First-principles data

monoclinic hafnium oxide [#14], Ce atom occupying a Hf lattice site; r²SCAN with HSE06 band edges (remark: further charges may be stable); number of unpaired spins in charge state 0: 0.00; number of unpaired spins in charge state -1: 1
mercury telluride [#62]; r²SCAN+rVV10 shifted to the HSE06 gap; long-wavelength index of refraction: 3.45; high-frequency dielectric constant ε_∞: 11.9; refractive index at 589 nm: 4.16; birefringence in the long-wavelength limit: 0.713; 589 nm birefringence: 0.617; direct absorption onset at α = 1 μm⁻¹: 1.00 eV; vs measured: HgTe (F-43m): refractive index = 3.7; HgTe (phase not stated): electronic permittivity = 15.2 (77 K, reflectance)
cubic LuRh2 (100) on a cubic SrO (100) substrate; r²SCAN+rVV10 with HSE06 band edges (remark: this method failed a lab check: a barrier's change between two metals on one substrate); n-type barrier height: 1.29 eV; p-type barrier height: 3.48 eV
NaZn2InTe4 [#121], temperature: 300, mass of: Na, mass: 6.9; Boltzmann equation in r²SCAN+rVV10, with Na's mass set to 6.9; average lattice thermal conductivity at room temperature (BTE, r2SCAN) with the atomic mass of one element changed: 1.71 W m⁻¹ K⁻¹; phonon thermal conductivity κ_ph in the highest-κ direction at room temperature, from the Boltzmann equation with r2SCAN and a modified mass for one element: 1.85 W m⁻¹ K⁻¹; lattice thermal conductivity along the least conductive direction at room temperature (BTE, r2SCAN, one element's atomic mass modified): 1.42 W m⁻¹ K⁻¹; ratio of κ_ph along the most conductive direction to that along the least conductive at room temperature with one element assigned a different mass (Boltzmann transport, r²SCAN meta-GGA): 1.30; mean phonon thermal conductivity of the isotopically pure crystal at room temperature from the Boltzmann transport equation in r2SCAN, with the mass of one element altered: 1.73 W m⁻¹ K⁻¹; mean relative phonon linewidth at room temperature (BTE, r2SCAN, one element's mass changed): 2.60 %
Zr6CoSb2 [#189]; DFT-r2SCAN; elastic modulus c11: 215 GPa; elastic modulus c12: 85.0 GPa; elastic modulus c13: 77.1 GPa; elastic modulus c33: 192 GPa; elastic modulus c44: 81.4 GPa
C11H9N3O2S [#4]; r²SCAN+rVV10; elastic modulus c44: 7.6 GPa; elastic modulus c55: 6.6 GPa; elastic modulus c66: 14.1 GPa; elastic modulus c15: -2.6 GPa; elastic modulus c25: 3.0 GPa; elastic modulus c35: -3.3 GPa
HgCdSSe [P63mc], on the lattice of HgZnSSe; PET-OMat-S (machine-learned potential); lowest Γ-point phonon frequency excluding acoustic modes (imaginary reported as negative): 12.26 cm⁻¹
GaCrV3Se8 [#160]; DFT-r2SCAN; electron DOS mass m_de: 0.21 m_0; effective conduction band density of states (300 K): 2.3e+18 per cm³; gap to the next-higher conduction band in the same spin channel: 0.80 eV; E_CBM(opposite spin) − E_CBM: 0.11 eV; effective mass of a hole (m*_h): 2.4 m_0; density of states effective mass of holes: 4.3 m_0
ErPt2Sn [#194]; DFT-r2SCAN; modulus of rigidity: 55.0 GPa; Young's modulus: 147 GPa; Poisson's coefficient ν: 0.33; crystallographic density D_x: 14.2 g/cc; bulk modulus (K): 145 GPa; universal anisotropy: 0.08
lithium copper vanadate [#74]; r²SCAN+D3; E_f: -2.0 eV/atom
LuIrAl [#189], under biaxial strain of -1.2% in the (0001) plane; DFT-PBEsol; density of states within about 0.2 eV of the Fermi energy: 0.645 states/eV per atom; E_strain: 1.839 meV per atom; mean in-plane normal stress in the tension-positive convention: -0.817 GPa
trigonal Ni2In3 (0001) on cubic GaP (111)B; r²SCAN+rVV10; closest atomic contact across the interface: 2.59 Å; interface dipole: -0.0652 eV
Sr2YPd3Sb4 [#115]; r²SCAN+rVV10; Sr 4d partial density of states at the Fermi level per eV per Sr atom: 0.20; Y 4d partial density of states at the Fermi level per eV per Y atom: 0.57; Pd 4d partial density of states at the Fermi level per eV per Pd atom: 0.49; Sb 5s partial density of states at the Fermi level per eV per Sb atom: 0.055; Sb 5p partial density of states at the Fermi level per eV per Sb atom: 0.53
SrAs [#189], C atom occupying an As lattice site, at (0, 0, 0.3) on a 2e lattice site; DFT-HSE06; (0/1+) charge transition level above the VBM: 0.54 eV; (0/1+) charge transition level below the CBM: 0.12 eV
YSi3N5 [#19], native Si interstitial; DD-RSH-CAM; (2+/4+) charge transition level above the VBM: 2.41 eV; (2+/4+) charge transition level below the CBM: 3.48 eV; (1+/2+) charge transition level above the VBM: 2.86 eV; (1+/2+) charge transition level below the CBM: 3.04 eV; (0/1+) charge transition level above the VBM: 3.63 eV; (0/1+) charge transition level below the CBM: 2.27 eV
Li6BiP [#166]; r²SCAN shifted to the HSE06 gap; long-wavelength index of refraction: 2.93; high-frequency dielectric constant ε_∞: 8.60; refractive index at 589 nm: 3.37; birefringence in the long-wavelength limit: 0.013; 589 nm birefringence: 0.018; direct absorption onset at α = 1 μm⁻¹: 2.50 eV